At the r2SCAN+rVV10 level, PuBr2Cl6 in C2/c shows an electron density of states mass of 10 m_e, an effective density of conduction states at 300 K of 8.1e+20 per cm³, a distance to the next conduction band of its spin of 0.00 eV, a distance to the conduction bottom of the other spin of 1.12 eV, a hole mass of 4.3 m_e and a hole density of states mass of 5.8 m_e.

At the r2SCAN+U level, cubic cesium potassium molybdenum fluoride (Cs<sub>2</sub>KMoF<sub>6</sub>) in Fm-3m shows an electron density of states mass of 0.30 m_e, an effective density of conduction states at 300 K of 4e+18 per cm³, a distance to the next conduction band of its spin of 0.65 eV, a distance to the conduction bottom of the other spin of 0.19 eV, a hole mass of 27 m_e and a hole density of states mass of 28 m_e.

At the DFT-r2SCAN level, LiAgPu2S4 in P2/m shows an electron density of states mass of 9.1 m_e, an effective density of conduction states at 300 K of 6.8e+20 per cm³, a distance to the next conduction band of its spin of 0.00 eV, a distance to the conduction bottom of the other spin of 1.36 eV, a hole mass of 0.52 m_e and a hole density of states mass of 0.78 m_e.

At the DFT-r2SCAN level, monoclinic silver platinum oxide (AgPtO<sub>2</sub>) in C2/m shows an electron density of states mass of 0.96 m_e, an effective density of conduction states at 300 K of 2.4e+19 per cm³, a distance to the next conduction band of 0.94 eV, a hole mass of 0.72 m_e, a hole density of states mass of 1.2 m_e and an effective density of valence states at 300 K of 3.4e+19 per cm³.

At the r2SCAN+U level, triclinic NiSeO<sub>2</sub> in P1 shows an electron density of states mass of 2.4 m_e, an effective density of conduction states at 300 K of 9.6e+19 per cm³, a distance to the next conduction band of its spin of 0.28 eV, a hole mass of 2.1 m_e, a hole density of states mass of 4.3 m_e and an effective density of valence states at 300 K of 2.3e+20 per cm³.

According to DFT-r2SCAN, RbNa3Pa4O12 in Im-3 has an electron density of states mass of 4.3 m_e, an effective density of conduction states at 300 K of 2.3e+20 per cm³, a distance to the next conduction band of 0.13 eV, a hole mass of 1.5 m_e, a hole density of states mass of 3.5 m_e and an effective density of valence states at 300 K of 1.6e+20 per cm³.

At the DFT-r2SCAN level, LaScGe2O7 in C2 shows an electron density of states mass of 0.51 m_e, an effective density of conduction states at 300 K of 9.2e+18 per cm³, a distance to the next conduction band of 0.83 eV, a hole mass of 2.4 m_e, a hole density of states mass of 4.2 m_e and an effective density of valence states at 300 K of 2.2e+20 per cm³.

At the DFT-r2SCAN level, monoclinic cadmium plutonium oxide (CdPu<sub>2</sub>O<sub>8</sub>) in C2/m shows an electron density of states mass of 14 m_e, an effective density of conduction states at 300 K of 1.3e+21 per cm³, a distance to the next conduction band of its spin of 0.00 eV, a hole mass of 3.9 m_e, a hole density of states mass of 3.7 m_e and an effective density of valence states at 300 K of 1.8e+20 per cm³.

According to r2SCAN+rVV10, triclinic C<sub>18</sub>F<sub>16</sub> in P-1 has an electron density of states mass of 21 m_e, an effective density of conduction states at 300 K of 2.4e+21 per cm³, a distance to the next conduction band of 1.48 eV, a hole mass of 11 m_e, a hole density of states mass of 9.8 m_e and an effective density of valence states at 300 K of 7.7e+20 per cm³.

According to r2SCAN+rVV10, BaSn2Te3 in P-3m1 has an electron density of states mass of 0.30 m_e, an effective density of conduction states at 300 K of 4.2e+18 per cm³, a distance to the next conduction band of 0.26 eV, a hole mass of 0.26 m_e, a hole density of states mass of 0.27 m_e and an effective density of valence states at 300 K of 3.5e+18 per cm³.

At the r2SCAN+U level, monoclinic terbium nickel manganese oxide (Tb<sub>2</sub>NiMnO<sub>6</sub>) in P2<sub>1</sub>/c shows an electron density of states mass of 2.6 m_e, an effective density of conduction states at 300 K of 1.1e+20 per cm³, a distance to the next conduction band of its spin of 0.00 eV, a distance to the conduction bottom of the other spin of 0.83 eV, a hole mass of 2.0 m_e and a hole density of states mass of 1.8 m_e.

According to DFT-r2SCAN, monoclinic cerium beryllium sulfide (Ce<sub>2</sub>BeS<sub>4</sub>) in P2<sub>1</sub>/m has an electron density of states mass of 0.65 m_e, an effective density of conduction states at 300 K of 1.3e+19 per cm³, a distance to the next conduction band of its spin of 0.33 eV, a hole density of states mass of 18 m_e, an effective density of valence states at 300 K of 2e+21 per cm³ and a distance to the next valence band of its spin of 0.01 eV.

At the r2SCAN+rVV10 level, Tl3Bi2PuTe6 in C2/m shows an electron density of states mass of 10 m_e, an effective density of conduction states at 300 K of 8.2e+20 per cm³, a distance to the next conduction band of its spin of 0.00 eV, a hole mass of 0.80 m_e, a hole density of states mass of 0.95 m_e and an effective density of valence states at 300 K of 2.3e+19 per cm³.

According to DFT-r2SCAN, monoclinic copper cadmium neptunium oxide (CuCd<sub>2</sub>NpO<sub>6</sub>) in C2/m has an electron density of states mass of 4.1 m_e, an effective density of conduction states at 300 K of 2.1e+20 per cm³, a distance to the next conduction band of its spin of 0.65 eV, a hole mass of 3.9 m_e, a hole density of states mass of 3.7 m_e and an effective density of valence states at 300 K of 1.8e+20 per cm³.

At the r2SCAN+rVV10 level, triclinic lithium cerium iodide (LiCe<sub>2</sub>I<sub>6</sub>) in P-1 shows an electron density of states mass of 14 m_e, an effective density of conduction states at 300 K of 1.3e+21 per cm³, a distance to the next conduction band of its spin of 0.00 eV, a distance to the conduction bottom of the other spin of 0.33 eV, a hole density of states mass of 11 m_e and an effective density of valence states at 300 K of 8.9e+20 per cm³.

At the DFT-r2SCAN level, beta-B<sub>2</sub>O<sub>3</sub> in Cmc2<sub>1</sub> shows an electron density of states mass of 0.63 m_e, an effective density of conduction states at 300 K of 1.3e+19 per cm³, a distance to the next conduction band of 0.65 eV, a hole mass of 3.0 m_e, a hole density of states mass of 7.6 m_e and an effective density of valence states at 300 K of 5.3e+20 per cm³.